Calculated properties

compound & symmetry & functional & result \\
\hline
GeSn5N8 & F-43m & DFT-PBEsol & volume of the unit cell 708.8 Å³; number of formula units Z 4 \\
Zn3Cd3Se2Te4 & P3m1 & Stillinger-Weber (force field) & volume of the unit cell (12 atoms) 346.8 Å³ \\
FeCa4O5 & C2/m & r²SCAN+U & volume of the unit cell (20 atoms) 259.8 Å³ \\
Sn & P21/m & DFT-PBEsol & volume of the unit cell 359.9 Å³; number of atoms in the cell 10 \\
Ru2Lu2O7 & Fd-3m & DFT-r2SCAN & volume of the unit cell 1016 Å³; number of formula units Z 8; volume per atom 11.54 Å³ \\
Cr6LuSi6 & P6/mmm & DFT-PBE & volume of the unit cell 172.2 Å³; number of atoms in the cell 13 \\
LiB6C & Amm2 & DFT-r2SCAN & volume of the unit cell 237.8 Å³; number of atoms in the cell 32 \\
Ni2Y2Te & P-6m2 & DFT (LDA) & volume of the unit cell (5 atoms) 103.9 Å³; volume per atom 20.79 Å³ \\
alpha-cristobalite-like CO2 & P41212 & DFT-PBE & volume of the unit cell (12 atoms) 93.58 Å³ \\
GeIr2O7 & P21/c & r²SCAN+rVV10 & volume of the unit cell 403.2 Å³; number of formula units Z 4 \\
Mo2Ba3O7 & I4/mmm & DFT-HSE06 & volume of the unit cell (Z = 2) 354.0 Å³; volume per atom 14.75 Å³ \\
V2CoNi2Si4 & I4mm & DFT-r2SCAN & volume of the unit cell (18 atoms) 237.8 Å³ \\
Zr6RuO & P-1 & DFT-r2SCAN & volume of the unit cell (Z = 1) 153.4 Å³ \\
NiGeO3 & R-3 & rigid-ion Morse (force field) & volume of the unit cell (hexagonal axes, 30 atoms) 293.1 Å³ \\
Bi2LaO4Cl & P21/c & DFT-r2SCAN & volume of the unit cell 592.6 Å³; number of formula units Z 4 \\
Lu2Se3 & Pbcn & r²SCAN+rVV10 & volume of the unit cell (20 atoms) 516.0 Å³ \\